{"compound": "γ-Li3O4P", "system": "under biaxial strain of +3% in the (010) plane, other dimensions fixed", "method": "PET-OMAD-S (machine-learned potential)", "E(ε) − E(0) [meV atom⁻¹]": 8.087, "⟨σ_∥⟩ (tension positive) [GPa]": 4.163}
{"compound": "Ti3TaFe8AlSi3", "space_group": "Pm-3m", "method": "r2SCAN meta-GGA", "magnetic moment per atom [μB/atom]": 0.00}
{"compound": "VSiO3", "space_group": "C2/c", "system": "at 600 K", "method": "r2SCAN+U", "frequency ω at which the normalized cumulative κ_L reaches 50% [1/cm]": 96, "frequency ω at which the normalized cumulative κ_L reaches 90% [1/cm]": 248}
{"compound": "cubic Cu4LiSc", "space_group": "F-43m", "method": "DFT (PBEsol)", "bulk modulus B [GPa]": 108}